Simulation summary

Formula & Symmetry & Functional & Remark & Result \\
\hline
orthorhombic CeEuNi$_2$Sn$_4$ & #38 & r2SCAN & - & DOS at E$_F$ with SOC 0.67 per eV per atom \\
tetragonal zircon BiVO$_4$ & #141 & HSE06 & - & calculated band-gap energy 3.87 eV \\
orthorhombic Pd$_2$Cu$_3$Zn$_3$ & #47 & r2SCAN & - & small-sphere absorption in water over the 400–700 nm range 26 μm²/μm³; small-sphere absorption in water over the 700–1350 nm range 3.4 μm²/μm³ \\
orthorhombic GdCrB$_4$ & #55 & r2SCAN & - & elastic tensor component C$_{44}$ 212 GPa; elastic tensor component C$_{55}$ 208 GPa; elastic tensor component C$_{66}$ 225 GPa \\
orthorhombic Li$_4$Ba$_3$Sb$_4$ & #71 & r2SCAN+rVV10 & - & small-sphere absorption in water over the 400–700 nm range 5.8 μm²/μm³; small-sphere absorption in water over the 700–1350 nm range 1.6 μm²/μm³ \\
tetragonal Cu$_7$Ag & #123 & r2SCAN & - & TCR at 300 K 0.36 % per K; resistivity ρ at T = 77 K 0.34 μΩ-cm; ρ$_{wire}$ (8 nm, 300 K, best of three axes) 8.7 μΩ-cm; current-weighted carrier mean free path ℓ (300 K) 35 nm; Drude momentum relaxation time at 300 K 30 fs; electronic contribution to the thermal conductivity at 300 K (Wiedemann–Franz law) 340 W m-1 K-1 \\
Sr$_{0.5}$Pb$_{0.5}$Zr$_{0.75}$Sn$_{0.25}$O$_3$/Ba$_{0.5}$Sr$_{0.5}$ZrO$_3$ heterostructure, pseudomorphic on Sr$_{0.5}$Pb$_{0.5}$Zr$_{0.75}$Sn$_{0.25}$O$_3$(001) & - & a dielectric-dependent hybrid+SOC & - & hole barrier from Sr$_{0.5}$Pb$_{0.5}$Zr$_{0.75}$Sn$_{0.25}$O$_3$ into Ba$_{0.5}$Sr$_{0.5}$ZrO$_3$ 1.145 eV; calculated band gap of Sr$_{0.5}$Pb$_{0.5}$Zr$_{0.75}$Sn$_{0.25}$O$_3$ 4.372 eV; calculated band gap of Ba$_{0.5}$Sr$_{0.5}$ZrO$_3$ 5.487 eV \\
Hf2Co2Cu & P4/mbm & PBEsol & without LO-TO splitting & highest Γ-point phonon frequency 250 1/cm \\